Calculated properties

r2SCAN gives Sc6FePd2 in P-62m a unit cell volume of 181.9 Å³, a number of formula units Z of 1 and a volume per atom of 20.21 Å³.